Computed values

r2SCAN+rVV10 predicts that AgSnAsSe₃ [P2₁/m, no. 11] has a size of the As NMR quadrupolar coupling CQ of 55.4 MHz and a frequency of the uppermost As NQR line of 27.9 MHz.